According to r²SCAN, Sr7In3O2 (space group Cmmm) has a shear modulus μ of 27.4 GPa, a Young's modulus of elasticity of 67.0 GPa, a Poisson's ratio σ of 0.22, a mass density of 4.80 g/cm3, an inverse volume compressibility of 40.1 GPa and an A^U of 0.39. According to r²SCAN, Ba8PtSi2O14 (space group C2/m) has a shear modulus μ of 37.3 GPa, a Young's modulus of elasticity of 97.1 GPa, a Poisson's ratio σ of 0.30, a mass density of 6.20 g/cm3, an inverse volume compressibility of 80.1 GPa and an A^U of 0.50. According to r²SCAN, BaCeO3 (space group Imma) has a shear modulus μ of 49 GPa and a Young's modulus of elasticity of 129 GPa. According to r²SCAN, HfCrGa5 (space group P4/mmm) has a shear modulus μ of 51.4 GPa, a Young's modulus of elasticity of 131 GPa, a Poisson's ratio σ of 0.27, a mass density of 8.22 g/cm3, an inverse volume compressibility of 96.6 GPa and an A^U of 0.42. According to r²SCAN, Mn2Pb (space group Cmcm) has a shear modulus μ of 15 GPa and a Young's modulus of elasticity of 42 GPa. At the r²SCAN level, La2Ir2Pt2P3 (space group I-4m2) shows a shear modulus μ of 76.6 GPa, a Young's modulus of elasticity of 199 GPa, a Poisson's ratio σ of 0.30, a mass density of 11.5 g/cm3, an inverse volume compressibility of 166 GPa and an A^U of 0.06. According to r²SCAN, Ta4FeRh (space group P4/mcc) has a shear modulus μ of 67.4 GPa, a Young's modulus of elasticity of 184 GPa, a Poisson's ratio σ of 0.36, a mass density of 15 g/cm3, an inverse volume compressibility of 223 GPa and an A^U of 0.28. According to r²SCAN, beta-PrZnPO (space group R-3m) has a shear modulus μ of 55.6 GPa, a Young's modulus of elasticity of 141 GPa, a Poisson's ratio σ of 0.27, a mass density of 5.80 g/cm3, an inverse volume compressibility of 102 GPa and an A^U of 0.09.